Calculated properties

Formula, Space group, Method, Remark, Result
NiO, "R-3m, rhombohedral", r2SCAN, -, volume of the unit cell (hexagonal axes) 54.09 Å³; number of atoms in the cell 6; volume per atom 9.015 Å³
FeCrO3, R3c, HSE06, -, volume of the unit cell (hexagonal axes) 294.6 Å³; number of atoms in the cell 30; volume per atom 9.820 Å³
Sr2CrHfO6, "Fm-3m, cubic", r2SCAN, -, unit cell volume (Z = 4) 496.3 Å³
Lu2HgSiO6, "P21/c, monoclinic", r2SCAN+rVV10, -, unit cell volume (40 atoms) 513.6 Å³; volume per atom 12.84 Å³
Ca2VO4, P-1, r2SCAN+U, -, conventional cell volume (Z = 2) 168.1 Å³; volume per atom 12.01 Å³
Cs2NaInI4, "P2/m, monoclinic", PBEsol, -, volume of the conventional unit cell (8 atoms) 362.4 Å³
ScC6, R-3m, r2SCAN, -, "volume of the conventional unit cell (hexagonal axes, Z = 3) 193.0 Å³"
TiNiIn5, "P4/mmm, tetragonal", PET-OMat-S (machine-learned potential), -, unit cell volume 147.2 Å³; number of formula units Z 1
arsenopyrite-type RhP2, P21/c, r2SCAN, -, volume of the unit cell (Z = 4) 181.3 Å³
HfTi7, "P-6m2, hexagonal", r2SCAN, -, unit cell volume 143.6 Å³; number of formula units Z 1; volume per atom 17.95 Å³
Al3NSb2, "P3m1, trigonal", r2SCAN, -, cell volume (Z = 1) 135.1 Å³
HfZrIr2Co2Pb2, "P-4m2, tetragonal", r2SCAN, doubtful: it relaxed to a cell whose proportions differ from the given one's by over 8%, unit cell volume (8 atoms) 137.8 Å³
Cu5Sn2, "P4/mmm, tetragonal", MACE-MPA-0 (machine-learned potential), -, cell volume 112.3 Å³; number of atoms in the cell 7
Sr2Mg5Ag5, "Pmmm, orthorhombic", r2SCAN+rVV10, -, unit-cell volume 277.8 Å³; number of formula units Z 1
Hf2ZrC3, "Immm, orthorhombic", PBE, -, unit cell volume 152.8 Å³; number of atoms in the cell 12; volume per atom 12.74 Å³
Au2MoO4, "Fd-3m, cubic", LAK, -, cell volume V (56 atoms) 879.2 Å³
Bi2MnTe4, "R-3m, rhombohedral", PBE+D3, D3 may have made this false, unit-cell volume (hexagonal axes) 639.0 Å³; number of atoms in the cell 21
AlB4O7(OH), "Pmmn, orthorhombic", r2SCAN, -, conventional cell volume 192.9 Å³; number of formula units Z 2; volume per atom 6.890 Å³
Ti5IrGa2, "I4/mmm, tetragonal", MACE-MPA-0 (machine-learned potential), -, volume of the unit cell 253.7 Å³; number of atoms in the cell 16
SrCaNi2H6, P4/mmm, r2SCAN, -, unit cell volume 91.50 Å³; number of formula units Z 1
Cu2IrGa, "Fm-3m, cubic", PET-OMAD-S (machine-learned potential), -, unit cell volume 203.6 Å³; number of formula units Z 4
Li4CdAs2, Pmm2, r2SCAN+rVV10, -, volume of the conventional unit cell (Z = 1) 118.9 Å³; volume per atom 16.99 Å³
H2Si2CO3, "C2, monoclinic", HSE06, -, cell volume V 187.0 Å³; number of formula units Z 2
TeMoO6, "P4/mmm, tetragonal", PET-OMAD-S (machine-learned potential), -, conventional cell volume (Z = 1) 114.3 Å³; volume per atom 14.29 Å³
NaBaBO3, C2/m, PBEsol, -, volume of the conventional unit cell 318.7 Å³; number of atoms in the cell 24; volume per atom 13.28 Å³
Ta5Zn, "P-62m, hexagonal", r2SCAN+SOC, -, volume of the conventional unit cell (6 atoms) 106.4 Å³
AlSbO4, P3221, PBEsol, -, unit cell volume 276.2 Å³; number of atoms in the cell 18
CoPd, R-3m, PBE, -, "unit cell volume (hexagonal axes, Z = 3) 80.25 Å³"
Ca2HgCuP2, P-6m2, PBEsol+D3, -, unit-cell volume 117.9 Å³; number of formula units Z 1
InGaSbAs, "P3m1, trigonal", PBEsol, -, unit cell volume 113.9 Å³; number of formula units Z 1
CsAgC4Cl2, "P21/m, monoclinic", r2SCAN+rVV10, -, unit cell volume (Z = 8) 1182 Å³; volume per atom 18.47 Å³
ZnHfTe, "P4/nmm, tetragonal", r2SCAN, -, unit cell volume (Z = 2) 141.8 Å³